First-principles data

BLYP predicts that FeCoPtNi (Pmmm) has a magnetic moment of 5.45 μB per formula unit.

HSE06 predicts that Ca3Al2Si3O12 (Ia-3d) has a net magnetisation of 0.00 μB per formula unit.

PBEsol predicts that Co4Ni3 (Cm) (remark: another spin order may be lower) has a magnetic moment of 8.37 μB per formula unit.

r2SCAN predicts that InTiF4 (P-43m) (remark: another spin order may be lower) has a magnetic moment of 1.00 μB/formula unit.

r2SCAN+rVV10 predicts that GaSeBr (P3m1) has a net magnetic moment of 0.00 μB per formula unit.

PBE predicts that Yb4Bi3 (I-43d) has a total magnetic moment of 0.00 μB/formula unit.

r2SCAN+rVV10 gives Ca2PBr (R-3m) a net moment per formula unit of 0.00 μB.

r2SCAN gives CrB-type YGe a magnetic moment of 0.00 μB per formula unit.

r2SCAN gives Sc6GaSb2 (P-62m) a magnetic moment of 5.90 μB/formula unit.

r2SCAN predicts that CuAu-I-type Ga2SbAs has a net moment per formula unit of 0.00 μB.

HSE06 predicts that cation-ordered rock salt Li3NbO4 has a magnetic moment of 0.00 μB per formula unit.

r2SCAN gives Hf2CrN (P63/mmc) (remark: not the ground state) a total spin moment of 2.51 μB/formula unit.

r2SCAN gives AlHf2O3 (Pmma) a total magnetic moment per formula unit of 0.00 μB.

LAK predicts that vacancy-ordered double perovskite Cs2RuBr6 (remark: other calculations of this phase find no net moment) has a net magnetic moment of 2.00 μB per formula unit.

HSE06 gives Y2U2S3 (R-3m) a total magnetic moment per formula unit of 0.00 μB.

PBE predicts that MnZnSe2 (R3m) (remark: not the ground state) has a net moment of 5.0 μB/formula unit.

PBEsol+SOC predicts that TiVBr6 (P-31m) has a net magnetic moment of 0.00 μB per formula unit.

r2SCAN+rVV10 predicts that NiV2Se5 (Cmcm) has a net magnetisation of 0.00 μB per formula unit.

PBE predicts that Tl2SbBr5 (P21) has a magnetic moment of 0.00 μB/formula unit.

r2SCAN predicts that LiTaSiO5 (Cc) has a net magnetic moment per f.u. of 0.00 Bohr magnetons.

r2SCAN predicts that CaRhO3 (Cmcm) has a total spin moment of 1.0 μB per formula unit.

PBE predicts that Li2Ni3Si (P-3m1) has a net magnetic moment per f.u. of 0.00 Bohr magnetons.

HSE12s gives ErIrSi3 (I4mm) (remark: other calculations of this phase find no net moment) a net magnetic moment of 2.40 μB/formula unit.

r2SCAN gives MnRhZn (Cm) a magnetic moment of 0.00 μB/formula unit.